Simulation summary

formula, symmetry, case, functional, result
MgTe0.104Se0.896, P63mc, random alloy, r2SCAN+rVV10, mixing energy 6.4 meV/atom; interaction parameter 0.138 eV per shared site; density 3.36 g/cm³; volume above Vegard's law -0.1 %
tetragonal ordered RbAlSn₀.₅Si₀.₅, "P4mm, No. 99", -, DFT (r2SCAN), energy of formation -0.14 eV per atom
monoclinic PbGaNpO₅, "C2/c, No. 15", -, r2SCAN shifted to the HSE06 gap, refractive index at long wavelengths 2.06; electronic permittivity 4.23; refractive index at 589 nm 2.11; birefringence at long wavelengths 0.073; birefringence at 589 nm 0.081; Abbe number 22
monoclinic Ag₂Hg₂US₆, "C2/m, No. 12", -, r2SCAN+rVV10, hole mass (along b) 0.39 m_e; hole mass (at 3° from the normal to the bc plane) 1.5 m_e; hole mass (at 3° from c) 5.2 m_e
orthorhombic Sr₂ZnO₃, "Immm, No. 71", -, DFT (r2SCAN), energy above hull 90 meV/atom; cohesive energy 4.71 eV/atom; density 5.35 g/cm³
monoclinic U₂Mo₃Si₄, "P2₁/c, No. 14", "(001)-oriented surface, terminated by half a layer of Mo, with U beneath", DFT (r2SCAN), work function 3.36 eV
tetragonal Hf₅Se₄, "I4/m, No. 87", -, DFT (r2SCAN), shear modulus 51.0 GPa; Young's modulus 130 GPa; Poisson ratio 0.27; density 10.5 g/cm³; hydrostatic bulk modulus 93.7 GPa; universal anisotropy index 0.48
rhombohedral Sc₄Pt₃Sn, "R-3m, No. 166", -, DFT (r2SCAN), colour CIELAB (L*) 70; colour CIELAB (a*) 8; colour CIELAB (b*) 3; colour CIELAB (C*) 8
triclinic Al₂SeSH₂, "P1, No. 1", -, BEEF-vdW, volume 21.7 Å³ per atom
orthorhombic ZrRh₂, "Pnma, No. 62", -, DFT (r2SCAN), absorption of a small sphere in water (400 to 700 nm) 11 μm²/μm³; absorption of a small sphere in water (700 to 1350 nm) 3.9 μm²/μm³
SrCa4S5, C2/m, at 300 K, DFT (r2SCAN), lattice thermal conductivity 9.1 W/(m K); isotopically pure lattice thermal conductivity 9.4 W/(m K); lattice thermal conductivity in 100 nm grains 5.9 W/(m K); lattice thermal diffusivity 5.7 mm²/s; isochoric heat capacity 1.60 MJ/(m³ K); heat capacity weighted anharmonic linewidth percent of frequency 0.78
orthorhombic Pd₃Cu₂B, "Cmmm, No. 65", -, DFT (r2SCAN), states at the Fermi level 0.32 per eV per atom
monoclinic Mg₃Te₂Se, "Cc, No. 9", missing Se atom (v(Se)), hybrid DFT (HSE06), transition level above valence band (+2/0) 1.56 eV; transition level below conduction band (+2/0) 1.64 eV; transition level above valence band (0/-1) 2.98 eV; transition level below conduction band (0/-1) 0.22 eV
monoclinic Cs₂Te₅, "C2/m, No. 12", -, WC, mean electron mass 0.27 electron masses
monoclinic ordered AgGaTe₀.₅S₁.₅, "C2, No. 5", "Te on the S site (Te(S)), growth environment most conducive to this defect, lattice site 4c (0.25, 0.71, 0.7)", r2SCAN with HSE06 band edges, formation energy with Fermi level at valence band top (charge 0) 0.18 eV
monoclinic SbPF₆, "Pm, No. 6", -, r2SCAN+rVV10, bulk modulus 16 GPa